Calculated properties

We ran r²SCAN on LiAlVO3 (C2/m) and found that its conventional cell volume (Z = 4) is 212.9 Å³.
When BeMnO₂ (Pca2₁, no. 29) is calculated with r2SCAN+U, the conventional cell volume is 304.0 Å³ and the number of formula units Z is 8.
When Rb₃AuBr₂ (Immm, no. 71) is calculated with GGA-PBEsol, the conventional cell volume (12 atoms) is 484.5 Å³.
When GeO₂ (I4₁/amd, no. 141) is calculated with PET-OMAD-S (machine-learned potential), the conventional cell volume (12 atoms) is 125.8 Å³.
We ran r²SCAN on YCuSn₂ (P2₁/m, no. 11) and found that its conventional cell volume is 183.2 Å³ and its number of formula units Z is 2.
We ran r²SCAN on La₉Al₃O₂ (P3̄m1, no. 164) and found that its conventional cell volume (Z = 1) is 386.8 Å³.
When Hf₂NbSe₆ (R3̄, no. 148) is calculated with HSE06+D3(BJ), the conventional cell volume (hexagonal axes) is 599.4 Å³ and the number of formula units Z is 3.
When Ba8As4SeS (F-43m) is calculated with GGA-PBEsol, the conventional cell volume is 2430 Å³ and the number of formula units Z is 4.
When Ti₃Au₄ (I4/mmm, no. 139) is calculated with r²SCAN, the conventional cell volume (14 atoms) is 235.9 Å³.
When LaCoNb₂O₇Cl (P4/mmm, no. 123) is calculated with GGA-PBEsol, the conventional cell volume is 173.9 Å³ and the number of atoms in the cell is 12.
When Ba6Mg19Al4 (I4/mmm) is calculated with r²SCAN, the conventional cell volume is 1647 Å³ and the number of formula units Z is 2.
When ordered Zr₀.₅Ti₀.₅N (P4/mmm, no. 123) is calculated with PET-OMat-S (machine-learned potential), the conventional cell volume is 44.09 Å³ and the number of atoms in the cell is 4.
When Ba₂FeN₂ (C2/m, no. 12) is calculated with r²SCAN, the conventional cell volume is 423.2 Å³, the number of formula units Z is 4 and the volume per atom is 21.16 Å³.
We ran GGA-PBEsol on TiRh2Al3 (Pm) and found that its conventional cell volume is 86.53 Å³, its number of atoms in the cell is 6 and its volume per atom is 14.42 Å³.
We ran r²SCAN on B3As2Sb (I-4m2) and found that its conventional cell volume is 181.7 Å³ and its number of formula units Z is 2.
We ran r²SCAN on HfNbPd (P4/nmm) and found that its conventional cell volume is 108.6 Å³ and its number of formula units Z is 2.